We ran r2SCAN on vanadyl arsenate (space group P21/c) and found that its bulk/shear modulus ratio is 1.09, its compressional wave velocity is 5.04 km/s, its shear sound velocity is 3.24 km/s, its Debye-averaged speed of sound is 3.55 km/s, its T_Debye is 460 K and its minimum lattice thermal conductivity κ_min is 1.2 W/m·K.
We ran r2SCAN on Zn5ZrY4 (space group P4/mmm) (remark: metallic, and in good metals electrons carry most of the heat) and found that its bulk/shear modulus ratio is 1.84, its compressional wave velocity is 4.58 km/s, its shear sound velocity is 2.57 km/s, its Debye-averaged speed of sound is 2.86 km/s, its T_Debye is 305 K and its minimum lattice thermal conductivity κ_min is 0.69 W/m·K.
We ran r2SCAN+rVV10 on GaY8Sb3Te4 (space group R-3m) (remark: metallic, and in good metals electrons carry most of the heat) and found that its bulk/shear modulus ratio is 1.61, its compressional wave velocity is 4.43 km/s, its shear sound velocity is 2.58 km/s, its Debye-averaged speed of sound is 2.86 km/s, its T_Debye is 277 K and its minimum lattice thermal conductivity κ_min is 0.56 W/m·K.
When Ga6Pt3La2 (space group P-62m) is calculated with r2SCAN (remark: metallic, and in good metals electrons carry most of the heat), the bulk/shear modulus ratio is 3.79, the compressional wave velocity is 3.78 km/s, the shear sound velocity is 1.67 km/s, the Debye-averaged speed of sound is 1.88 km/s, the T_Debye is 206 K and the minimum lattice thermal conductivity κ_min is 0.54 W/m·K.